First-principles data

Within derived from HSE06 and from an estimate of the branch point (r2SCAN), germanium is found to have a shifted branch point energy E_BP above the conduction band edge of -0.89 eV.

Within r2SCAN+D3(BJ), monoclinic PtTiTe₄ (P2/m) is found to have a length of lattice vector a of 6.056 Å, a b-axis lattice constant of 3.943 Å, a cell parameter along the c axis of 6.747 Å, a volumetric mass density of 7.767 g/cm^3, a mean nearest-neighbour distance of 2.718 Å and an interaxial angle β in the conventional cell of 90.50 deg.

P63/mmc Zr2InN(0001) on Fm-3m Ir(111), fit 3 was studied in r2SCAN+rVV10, where its work per unit area to separate the interface into two free surfaces equals 6.16 J/m2, its d_min (film–substrate) equals 2.56 Å and its contact potential difference equals -1.09 eV.

monoclinic GeTeSe (C2/m) was studied in r2SCAN+rVV10, where its per-atom electron population of the occupied Ge(4s) states equals 1.4, its occupied Ge 4s band center relative to the Fermi level equals -9.97 eV, its per-atom electron population of the occupied Ge(4p) states equals 2.3, its per-atom electron population of the occupied Te(5s) states equals 1.8, its occupied Te 5s band center relative to the Fermi level equals -11.53 eV and its per-atom electron population of the occupied Te(5p) states equals 4.1.

rhombohedral SrCaSTe (R3m) was studied in r2SCAN+rVV10, where its directional harmonic mean hole mass ⟨1/m_h*⟩⁻¹ equals 0.439 m₀.

monoclinic CuSi₂P₃ (Cc) was studied in r²SCAN, where its Fröhlich coupling constant α for electrons equals 0.095, its polaronic binding energy of a conduction electron equals 4.7 meV, its m*_pol (electron) equals 0.40 m₀ and its effective LO phonon energy ħω_LO equals 50 meV.

Within r²SCAN, the (110) surface of tetragonal Pt₅Cr (P4/mmm) (7.7 Å film) (remark: doubtful: the cells may differ in a second way, such as a distortion that only some of them made, so their differences needn't come from the stated change) is found to have a net magnetization of 0.48 Bohr magnetons per atom.

orthorhombic Ti₂GeSi₃ (Pmmn) was studied in r²SCAN, where its per-atom electron population of the occupied Ti(3d) states equals 3.2, its occupied Ti 3d band center relative to the Fermi level equals -2.47 eV, its per-atom electron population of the occupied Ge(4s) states equals 1.4, its occupied Ge 4s band center relative to the Fermi level equals -9.55 eV, its per-atom electron population of the occupied Ge(4p) states equals 2.9 and its occupied Ge 4p band center relative to the Fermi level equals -4.36 eV.